First-principles data

According to PET-OMAD-S (machine-learned potential), TiHf3O8 (C2/m, monoclinic) has a volume of 11.8 Å³/atom.
According to GGA-PBEsol, In2Au5Sb2 (P-3m1, trigonal) has a density of states within about 0.2 eV of the Fermi level of 0.398 states/eV per atom.